[HSE06] wolframite-type magnesium tungsten oxide, W_i (remark: further charges may be stable): transition level ε(+/0) measured from the VBM = 4.57 eV, transition level ε(+/0) measured down from the CBM = 0.27 eV
[r²SCAN+rVV10 with HSE06 band edges] high-temperature germanium diselenide, Ge_i (remark: further charges may be stable): transition level ε(2+/0) measured from the VBM = 1.07 eV, transition level ε(2+/0) measured down from the CBM = 1.37 eV
[HSE06] HZO (Pc), (Sr_Hf + Va_O) complex, ordered alloy phase (remark: the host may rearrange around Sr_Hf–v_O(+2)): transition level ε(2+/0) measured from the VBM = 0.84 eV, transition level ε(2+/0) measured down from the CBM = 4.75 eV
[r²SCAN with HSE06 band edges] stannite Cu2ZnSiS4 (I-42m), interstitial H: transition level ε(+/-) measured from the VBM = 1.18 eV, transition level ε(+/-) measured down from the CBM = 1.37 eV
[r²SCAN with HSE06 band edges] orthorhombic SrMgSi (Pnma), Al_Mg: transition level ε(+/0) measured from the VBM = 0.35 eV, transition level ε(+/0) measured down from the CBM = 0.01 eV
[r²SCAN with HSE06 band edges] Cu2InGaS4 (I-4), Mg on In's site: transition level ε(0/-) measured from the VBM = 0.08 eV, transition level ε(0/-) measured down from the CBM = 1.59 eV
[HSE06] cubic TaRuAs (F-43m), Ge_As: transition level ε(0/-) measured from the VBM = 0.01 eV, transition level ε(0/-) measured down from the CBM = 1.32 eV
[HSE06] triclinic Cd(CH4N2S)2(SCN)2·2H2O (P-1), Gd_Cd (remark: 4f levels left out): transition level ε(+/-) measured from the VBM = 2.72 eV, transition level ε(+/-) measured down from the CBM = 2.01 eV